First-principles data

* SnAg₂CaS₄ (space group I4̄2m), (100) slab, 9.2 Å thin film: r²SCAN+D3(BJ)-ATM surface EA 3.9 eV
* KReF8 (space group P4/nmm): r2SCAN hole effective mass in the ab plane 12 m_e
* cubic V₃Sn(100) on a hexagonal Zr(101̄0) substrate: r²SCAN+rVV10 separation work 3.93 J/m2, shortest nearest-neighbour distance across the interface 2.59 Å, work function difference (film minus the substrate) -0.143 eV
* Bi₄Ni₄ZrHf₂ (space group I4̄2m): r2SCAN calculated electronic band gap 0.6 eV